Calculated properties

Q: What does r2SCAN+rVV10 give for Bi3PbTe2 in No. 164?
A: The crystallographic density D_x is 9.00 g/cm³, the energy relative to competing phases is 112 meV atom⁻¹, the atomisation energy per atom is 2.75 eV per atom and the D(E_F) is 0.62 per eV per atom.